Computed values

[PBEsol+DMFT at 600 K] BeMnO2 (Pna2_1), double counting: following, kelvin: 600: magnetic ions' share of the states at the poorer edge of the gap by DMFT, taken as 0 if there is no gap or a wide band sets it = 0.0 %
[PBEsol] KInSe2 (I4/mcm), on the lattice of TlInSe2: lowest optical phonon at the zone centre (negative if imaginary) = 61.50 cm⁻¹
[HSEsol] CsRb2I3 (Immm): calculated least direct gap = 4.79 eV, density = 3.69 g/cm³
[PET-OMat-S (machine-learned potential)] Si2GeSn (P-4m2), -1% equibiaxial strain in (001): volume = 24.6 Å³/atom
[r2SCAN] TiH (F-43m): density = 4.02 g/cm³, energy above competing phases = 72 meV/atom, cohesive energy = 3.86 eV/atom, states at Fermi level = 0.76 per eV per atom
[PBEsol] L12 ScGa3 (Pm-3m), -0.75% biaxial strain in the (111) plane: density of states within about 0.2 eV of the Fermi level = 0.429 states/eV per atom, Drude plasma energy (mean over directions) = 6.899 eV, Drude plasma energy (in the basal plane) = 6.865 eV, Drude plasma energy (along c) = 6.966 eV, resistivity times mean free path, ρλ (mean over directions) = 9.200 10⁻¹⁶ Ω m², resistivity times mean free path, ρλ (in the basal plane) = 9.287 10⁻¹⁶ Ω m²
[r2SCAN] ScIn2Ga3Al6P12 (P1) (remark: doubtful: it includes the strain energy of another functional's geometry): energy of mixing from InGaAl2P4 and ScGaAl2P4 in the Pm structure = -0.118 meV/atom
[PBE+D3(BJ)] PtS2 (P-3m1), two-dimensional structure, 1-layer-thick film: cleavage energy = 0.58 J/m2
[PBEsol] rorisite (CaFCl) (P4/nmm), -1.5% equibiaxial strain in (001): strain normal to the (001) plane = 2.158 %
[HSE06] KHgClF2 (Pm): calculated band gap = 3.86 eV
[r2SCAN] Ta2O5 (C2): net magnetic moment = 0.00 μB/atom
[GW (G0W0 from PBE)] MgS (Fm-3m), lattice parameters set to MgSe values: calculated band gap = 3.82 eV